Computed values

monoclinic Ag2In2SeS3 (space group C2)
functional: PET-OMat-S (machine-learned potential)
heat of formation: -0.44 eV atom⁻¹

trigonal Y2Ni4In3 (space group P-3m1)
functional: SevenNet-l3i5 (machine-learned potential)
remark: without LO-TO splitting
maximum zone-center phonon frequency (no LO-TO splitting): 187 cm-1

Ca2Pt4GeAs3 (space group P-4m2)
functional: DFT-r2SCAN
D_calc: 10.1 g cm⁻³

orthorhombic NaGe3P3 (space group Pmc21)
functional: r2SCAN with spin–orbit coupling
intrinsic Seebeck coefficient along the a axis at 900 K: -499 μV/K
Seebeck tensor component S_bb at 900 K without doping: -350 μV/K
intrinsic Seebeck coefficient along the c axis at 900 K: -244 μV/K

triclinic Mg3Cr4(PO4)6 (space group P-1)
functional: DFT-HSE06
magnitude of the largest Cr magnetic moment within atomic spheres: 2.39 μB

hexagonal La3IrPt2Zn3 (space group P-62m)
functional: DFT-r2SCAN
plasma frequency ω_p: 3.34 eV
RMS Fermi velocity: 3.91 ×10⁵ m/s
ρλ: 18.6 ×10⁻¹⁶ Ω m²
min. plasma freq.: 3.01 eV
maximum plasma frequency: 3.92 eV
product of resistivity and electron mean free path along the most favourable axis: 13.8 ×10⁻¹⁶ Ω m²

Sm3Ni6Ga2 (space group Im-3m)
functional: DFT-r2SCAN
gallium 4p occupation number per atom: 2.4
mean energy of the filled gallium 4p states measured from the Fermi level: -3.14 eV

RbBa2PtO4 (space group I4/mmm)
functional: r2SCAN shifted to the HSE06 gap
ordinary index n_o at 589 nm (E ⊥ c): 2.45
index of refraction along c at a wavelength of 589 nm: 2.10

C15 CuBe2, electrons
functional: r2SCAN with spin–orbit coupling
remark: The undoped crystal's own electrons and holes change the coefficient by 10 μV/K or more up to 10²¹ per cm³ at 300 K, up to 10²¹ at 600 K and up to 10²¹ at 900 K, and the second set's often at heavier doping and lower temperature too. Those values hang on the overlap, and on giving electrons and holes the same relaxation time. r2SCAN can close a real gap
Seebeck coefficient at 600 K and a carrier concentration of 1e+18 cm⁻³: -1 μV/K
Seebeck coefficient at 600 K and a carrier concentration of 1e+19 cm⁻³: -1 μV/K
Seebeck coefficient at 600 K and a carrier concentration of 1e+20 cm⁻³: -1 μV/K
Seebeck coefficient at 600 K and a carrier concentration of 1e+21 cm⁻³: -2 μV/K

rhombohedral SrMn3(CO3)4 (space group R32)
functional: r2SCAN+U
convex hull distance ΔE_hull: 20 meV atom⁻¹
D_calc: 3.59 g cm⁻³

rhombohedral YNiO3 (space group R-3c)
functional: r2SCAN+U
D_calc: 6.19 g cm⁻³

orthorhombic Mg3SeS2 (space group Immm), N_Se
functional: r2SCAN with HSE06 band edges
remark: further charges may be stable
0–0 transition energy for electron capture starting from charge state 0: 2.62 eV
Franck–Condon relaxation energy on electron trapping by the 0 charge state: 1.09 eV
mean phonon energy E_ph for capture of an electron by the 0 charge state: 33 meV
S (Huang–Rhys, lower bound) for e⁻ capture at q = 0: 33.1
classical nonradiative multiphonon (NMP) barrier for electron capture in charge state 0: 0.54 eV
vertical emission energy for radiative electron capture by the 0 state: 1.53 eV

MgAu2F8 (space group P21/c), electrons
functional: HSE06 with spin–orbit coupling
Seebeck coefficient at 900 K and a carrier concentration of 1e+18 cm⁻³: -794 μV/K
Seebeck coefficient at 900 K and a carrier concentration of 1e+19 cm⁻³: -596 μV/K
Seebeck coefficient at 900 K and a carrier concentration of 1e+20 cm⁻³: -397 μV/K
Seebeck coefficient at 900 K and a carrier concentration of 1e+21 cm⁻³: -197 μV/K

Ti5Fe4Cu (space group P4/mmm)
functional: DFT-r2SCAN
V_zz at the Cu nucleus: -1.57 ×10²¹ V/m²
η of the EFG at Cu: 0.00
magnitude of e²qQ/h at the Cu site: 8.37 MHz
max. NQR freq. (Cu): 4.18 MHz

Li5GaO4 (space group Pmmn)
functional: DFT-r2SCAN
energy separation ΔE to the next valence band: 0.01 eV

orthorhombic ScMg2Pt2 (space group Pmmn)
functional: DFT-r2SCAN
real part of the dielectric constant at a wavelength of 633 nm: -9.8
imaginary permittivity ε″ at 633 nm: 13